Calculated properties

crystal; symmetry; functional; remark; result
NiBr2; R-3m; PBE+D3(BJ); other calculations of this phase find no net moment; total magnetic moment 2.00 μB/formula unit
Cu2MoTe4; I-42m; r²SCAN+rVV10; -; magnetic moment 0.00 μB per formula unit
Fe₁₄CoAl; Cmmm, No. 65; r2SCAN meta-GGA; -; net magnetic moment 38.27 μB per formula unit
Cs₃OsO₄; I4/mmm, No. 139; DFT (PBEsol); other calculations of this phase find no net moment; net moment per formula unit 1.00 μB
K₂InBr₃; I4/mmm, No. 139; vdW-DF-cx; -; net moment 0.00 μB/formula unit
Ca₃Zn₂Ga₂; C2/m, No. 12; r²SCAN+rVV10; -; total magnetic moment 0.00 μB/formula unit
Li₂MoO₄ (dilithium molybdate); P1̄, No. 2; r2SCAN meta-GGA; -; net moment per formula unit 0.00 μB
FeCo₂B; Pnma, No. 62; DFT (PBEsol); -; net moment 4.44 μB per formula unit
CaCo₂Ni₃P₃; Cmcm, No. 63; r2SCAN meta-GGA; -; total spin moment per formula unit 0.00 μB
Cu₃MnO₄; Cc, No. 9; r²SCAN+U; -; total spin moment 0.00 μB/formula unit
Lu₃Pt₅Al₆; R3̄m, No. 166; r2SCAN meta-GGA; -; magnetic moment per formula unit 0.00 μB
ZrNiCu₂; Pm, No. 6; r2SCAN meta-GGA; -; total magnetic moment 0.00 μB per formula unit
PtAs; P6₃/mmc, No. 194; r2SCAN meta-GGA; -; net magnetic moment 0.00 μB per formula unit
ScCoSb; P6₃mc, No. 186; r2SCAN meta-GGA; -; magnetic moment 0.00 μB/formula unit
RuRhCo2; P4/mmm; PW91; another spin order may be lower; net magnetic moment per formula unit 2.18 μB
KCrMoS4; Pm; r²SCAN+rVV10; -; total spin moment 0.00 μB per formula unit
Sr2CaTeO6; R-3; r2SCAN meta-GGA; -; total magnetic moment 0.00 μB per formula unit
CuHgMn2O6; P-1; r²SCAN+U; the magnetic order is undecided; magnetic moment per formula unit 5.0 μB
Pd₆Bi₂As; P6̄2m, No. 189; r2SCAN meta-GGA; -; net magnetic moment 0.00 μB per formula unit
ThPdIn; P6̄2m, No. 189; r2SCAN meta-GGA; -; magnetic moment per formula unit 0.00 μB
ZrIrCoAl; F4̄3m, No. 216; PBEsol+SOC; other calculations of this phase find no net moment; total spin moment 0.98 μB per formula unit
NaLi₆Be₄Mo₉Si₁₄N₃₆; Amm2, No. 38; r²SCAN+rVV10; -; total spin moment 0.00 μB/formula unit
TlCrH2Cl8; P-1; r²SCAN+U+rVV10; -; total spin moment 0.00 μB per formula unit
Cs₂Cd₃S₅; C2, No. 5; r²SCANh; -; net moment 0.00 μB/formula unit
Y₃Mg₂Zn₉; Immm, No. 71; r²SCAN+rVV10; -; net magnetic moment per formula unit 0.00 μB
Li₂Mn₃SbO₈; P31c, No. 159; r2SCAN meta-GGA; another spin order may be lower; total spin moment per formula unit 12.00 μB
LiGeP; P6₃mc, No. 186; r²SCAN+rVV10; -; net moment 0.00 μB per formula unit
Na₅GdMo₄O₁₆; I4₁/a, No. 88; r2SCAN meta-GGA; the magnetic order is undecided; total magnetic moment per formula unit 7.00 μB
ZrFe₆Ge₆; P6/mmm, No. 191; DFT-LDA; other calculations of this phase find no net moment; magnetic moment per formula unit 8.29 μB
Li₅Ni₂Cu₁₃; R3̄m, No. 166; r2SCAN meta-GGA; -; net magnetic moment 0.00 μB/formula unit
Mg₂GdCu; I4/mmm, No. 139; HSE12s; -; total magnetic moment 0.00 μB/formula unit
Sc₂HfCo₃; P3̄m1, No. 164; r2SCAN meta-GGA; -; magnetic moment 1.3 μB per formula unit